Formula; Symmetry; Method; Result
Sc4GeCl6; Pbam, no. 55; r²SCAN+rVV10; "electrons per atom (filled shells, Cl 3p) 5.5; band centre from the Fermi level (filled shells, Cl 3p) -5.92 eV"
LaSc2Zn9; R-3m; r2SCAN; "electrons per atom (filled shells, La 5d) 3.2; band centre from the Fermi level (filled shells, La 5d) -2.32 eV; electrons per atom (filled shells, La 4f) 0.2; band centre from the Fermi level (filled shells, La 4f) -1.44 eV; electrons per atom (filled shells, Sc 3d) 2.1; band centre from the Fermi level (filled shells, Sc 3d) -1.42 eV"